Calculated properties

At the LDA level, YPtMn [Pmma] (remark: not the ground state) shows a magnetic moment of 1.05 μB/formula unit.

At the optB86b-vdW level, tetragonal TiPdNi2Ge2 [P4mm, No. 99] shows a total spin moment per formula unit of 0.18 μB.

According to r²SCAN+U, rhombohedral Na2Mn(CO3)2 [R-3m, No. 166] has a magnetic moment of 0.00 μB per formula unit.

At the r²SCAN+rVV10 level, orthorhombic In4Se3 [Pnnm, No. 58] shows a total magnetic moment per formula unit of 0.00 μB.

According to r²SCAN, CaCu3Ru4O12 [Im-3] has a total magnetic moment per formula unit of 5.0 μB.

At the HSE level, hexagonal VPd3 [P6_3/mmc, No. 194] (remark: other calculations of this phase find no net moment) shows a magnetic moment per formula unit of 2.09 μB.

According to r²SCAN+rVV10, orthorhombic Sr2PdO3 [Immm, No. 71] has a total magnetic moment per formula unit of 0.00 μB.

According to HSE, Ca3SiO [R-3] has a total magnetic moment of 0.00 μB/formula unit.